Calculated properties

Compound; Symmetry; System; Functional; Remark; Result
Ba3CoSn2O9; P-3m1; -; r2SCAN+U; -; "rms displacement along one axis at 0 K (Ba) 0.035 Å; rms displacement along one axis at 0 K (Co) 0.041 Å; rms displacement along one axis at 0 K (Sn) 0.029 Å; rms displacement along one axis at 0 K (O) 0.060 Å"
antimony pentasulfide; P2_1/c; -; DD-RSH-CAM with spin-orbit coupling; -; computed band gap 1.86 eV
(11-20) La3AsSe3 surface; R3c; -; r²SCAN; -; surface ionization energy 4.74 eV
AgY5Te4; I4/m; -; r2SCAN+rVV10; -; states at the Fermi level 0.33 per eV per atom
Ba5Pt2O9; P321; -; r²SCAN; -; "highest phonon frequency 604 cm-1; mean phonon frequency 268 cm-1; Debye temperature of the mean phonon frequency 513 K; widest phonon gap 18 cm-1; zero point energy 49.7 meV/atom; isochoric specific heat at 298 K 0.276 J/(g K)"
Ni3AlS4; I-42m; -; r²SCAN; -; formation energy -0.64 eV/atom
MgRbAsS3; P2_1/m; -; HSE; -; computed band gap 2.00 eV
Pb3K; R-3m; -; PET-OMAD-S (machine-learned potential); -; formation energy -0.12 eV/atom
BiSrBa3O6; R-3; -; r²SCAN; -; "rms displacement along one axis at 0 K (Ba) 0.038 Å; rms displacement along one axis at 0 K (Sr) 0.041 Å; rms displacement along one axis at 0 K (Bi) 0.030 Å; rms displacement along one axis at 0 K (O) 0.068 Å"
CdS(110) (F-43m)/CuGaTe2(110) (I-42d) heterointerface; -; -; HSE; -; valence offset (film less substrate) -1.71 eV
Ru3SrBa2O9; R-3m; -; SevenNet-0 (machine-learned potential); -; "elastic constant C44 14.12 GPa; highest zone-centre vibration of the computed cell 596.5 cm⁻¹; Poisson's ratio (Hill average) 0.384; longitudinal speed of sound in a polycrystal 4.635 km/s; transverse speed of sound in a polycrystal 2.009 km/s; elastic Debye temperature 280.3 K"
TaBa2N3; C2/c; -; HSE; -; "electronic permittivity 5.35; refractive index 2.31; birefringence 0.055; reflectance below the gap 0.157; electronic polarisability 17.2 Å³ per formula unit"
HgAl2Te4; I-4; -; r2SCAN+rVV10; -; formation energy -0.46 eV/atom
chalcopyrite ZnGeAs2; I-42d; electrons; r2SCAN + spin-orbit coupling; The undoped crystal's own electrons and holes change the coefficient by 10 μV/K or more up to 10¹⁸ per cm³ at 900 K, and the second set's often at heavier doping and lower temperature too. Those values hang on the gap, and on giving electrons and holes the same relaxation time. r2SCAN usually makes a gap too narrow. HSE06 gives these bands a gap of 0.96 eV; "Seebeck coefficient at 600 K (doping 1e+18 per cm³) -257 μV/K; Seebeck coefficient at 600 K (doping 1e+19 per cm³) -178 μV/K; Seebeck coefficient at 600 K (doping 1e+20 per cm³) -147 μV/K"
ordered Zr0.5Ti1.5Bi; C2/m; -; r²SCAN; -; "electrons per atom (filled shells, Bi 6p) 3.7; band centre from the Fermi level (filled shells, Bi 6p) -3.25 eV"
SnLa4Sb2Te; I-4m2; -; r2SCAN+rVV10; metallic, and in good metals electrons carry most of the heat; "bulk over shear modulus 1.78; longitudinal sound speed 3.95 km/s; transverse sound speed 2.24 km/s; mean sound speed 2.49 km/s; Debye temperature 227 K; minimum lattice thermal conductivity 0.44 W/(m K)"
Cu3IrSc4; R-3m; -; r²SCAN; -; "plasma frequency 4.39 eV; rms Fermi velocity 4.18 ×10⁵ m/s; resistivity times mean free path 11.3 ×10⁻¹⁶ Ω m²; lowest plasma frequency 4.31 eV; highest plasma frequency 4.43 eV; resistivity times mean free path along best axis 11.1 ×10⁻¹⁶ Ω m²"
GaRuNiNb; I-4m2; -; r²SCAN; -; states at the Fermi level 0.19 per eV per atom
Al3CuTiSc; P-6m2; 2 + 2 superlattice; GGA-PBEsol; -; density of states within about 0.4 eV of the Fermi level 0.601 states/eV per atom
TbNd2Na3Se6; C2/m; -; r2SCAN+rVV10; -; "electron mass (along a) 0.45 m_e; electron mass (along b) 0.45 m_e; electron mass (normal to the ab plane) 0.62 m_e"
C6H8Cl2N2Ni; P2/c; at 6 GPa; r2SCAN+rVV10; -; "lattice constant a 6.291 Å; lattice constant b 9.810 Å; lattice constant c 6.174 Å; density 2.345 g/cm³; mean distance to the nearest neighbour 1.243 Å; shortest distance from Cl to its first shell of neighbours 2.088 Å"
AuAgPd2; I4/mmm; -; r²SCAN; -; "width of hyperbolic range 0.00 eV; mean interband ε2 from 800 to 2500 nm 28"
GaAuMn2; P4/mmm; -; r²SCAN; -; volume 15.5 Å³/atom
Fe2Pd4Au3; C2/m; -; r²SCAN; -; volume 15.3 Å³/atom